r²SCAN gives PdPtGe (space group P63mc) a volume of the conventional unit cell of 96.12 Å³ and a number of atoms in the cell of 6.

GGA-PBEsol predicts that orthorhombic CoNiRu intermetallic (space group Imm2) has a cell volume of 67.36 Å³, a number of formula units Z of 2 and a volume per atom of 11.23 Å³.

MACE-MPA-0 (machine-learned potential) predicts that Ca3AlO (space group Pm-3m) has a volume of the unit cell of 114.8 Å³ and a number of atoms in the cell of 5.

r²SCAN predicts that monoclinic lithium beryllium aluminum nitride (LiBeAlN2) (space group P21/c) has a cell volume V of 181.6 Å³ and a number of formula units Z of 4.

PET-OMat-S (machine-learned potential) gives hexagonal LaPt2Ni3 intermetallic (space group P6/mmm) a cell volume V of 98.28 Å³ and a number of formula units Z of 1.

DFT-LDA predicts that hexagonal barium platinum nickel antimonide (Ba2PtNiSb2) (space group P-6m2) has a unit-cell volume (6 atoms) of 163.3 Å³.

GGA-PBE gives tetragonal PrMnGa3 intermetallic (space group P4/mmm) a cell volume V of 290.9 Å³ and a number of atoms in the cell of 15.

r2SCAN+rVV10 predicts that EuTeS3 (space group R3c) has a conventional cell volume (hexagonal axes, 30 atoms) of 834.0 Å³.